DFT results

formula & symmetry & method & remark & result \\
\hline
rhombohedral Cu3Li2Si & R-3m, no. 166 & r2SCAN+rVV10 & - & unit-cell volume (hexagonal axes, Z = 3) 235.3 Å³ \\
tetragonal IrZrBa & P4/nmm, no. 129 & BLYP & doubtful: it relaxed to a cell whose proportions differ from the given one's by over 8% & unit-cell volume (6 atoms) 188.3 Å³ \\
CdSeO3 & Pnma & PBE & - & unit-cell volume (20 atoms) 248.5 Å³ \\
CaHfNi2 & P4/mmm & PET-OMat-S (machine-learned potential) & - & unit-cell volume 72.32 Å³; number of formula units Z 1 \\
Tl3AsSe2S & Cm & PBEsol & - & unit-cell volume (Z = 2) 378.7 Å³ \\
trigonal HgNaLiF6 & P312, no. 149 & PBEsol & - & unit-cell volume 115.9 Å³; number of formula units Z 1; volume per atom 12.88 Å³ \\
monoclinic Ta2WS2Se4 & Cm, no. 8 & rev-vdW-DF2 & - & unit-cell volume (Z = 2) 371.5 Å³; volume per atom 20.64 Å³ \\
CoAg3Cu2Sn6 & P-3m1 & MACE-MPA-0 (machine-learned potential) & - & unit-cell volume (12 atoms) 253.8 Å³ \\